Calculated properties

Task: estimate the r2SCAN result for RaSr2S3 [P-3m1, no. 164].
Answer: volume of the conventional unit cell 181.8 Å³ and number of formula units Z 1

Task: estimate the PBE result for BaSr3Pb4 [Cm, no. 8].
Answer: volume of the conventional unit cell 619.4 Å³, number of formula units Z 2 and volume per atom 38.71 Å³

Q: What does MACE-MPA-0 (machine-learned potential) give for CoNiAu2Sn8 [Cmmm, no. 65]?
A: The volume of the conventional unit cell (24 atoms) is 560.6 Å³ and the volume per atom is 23.36 Å³.

Task: estimate the PBE+U result for Gd5Sb2O10Br [C2/m, no. 12].
Answer: volume of the conventional unit cell 589.7 Å³ and number of formula units Z 2

Q: What does PBEsol give for TaHf3C4 [Pm-3m, no. 221]?
A: The volume of the conventional unit cell (8 atoms) is 94.72 Å³.

Task: estimate the PET-MAD-S 1.6 (machine-learned potential) result for Sc2ZrZn [P4/mmm, no. 123].
Answer: volume of the conventional unit cell (Z = 1) 85.67 Å³ and volume per atom 21.42 Å³

Task: estimate the PBEsol result for HfSe [P-6m2, no. 187].
Answer: volume of the conventional unit cell (2 atoms) 37.57 Å³

Task: estimate the r2SCAN+D3(BJ) result for ZrSe2I2 [P-1, no. 2].
Answer: volume of the conventional unit cell 324.3 Å³ and number of formula units Z 2

Q: What does rev-vdW-DF2 give for LaAsOS2 [P4/nmm]?
A: The volume of the conventional unit cell is 201.5 Å³, the number of atoms in the cell is 10 and the volume per atom is 20.15 Å³.

Q: What does r2SCAN+U give for K3CuO2 [P41212, no. 92]?
A: The volume of the conventional unit cell is 487.7 Å³ and the number of formula units Z is 4.

Task: estimate the r2SCAN+rVV10 result for VSTe [P3m1, no. 156].
Answer: volume of the conventional unit cell 135.4 Å³ and number of atoms in the cell 6

Task: estimate the r2SCAN+U+rVV10 result for VMoO5 [P4/n].
Answer: volume of the conventional unit cell (Z = 2) 177.2 Å³